Calculated properties

GeSi2N4 (No. 11) was studied in r2SCAN, where its conventional cell volume equals 154.2 Å³ and its number of atoms in the cell equals 14.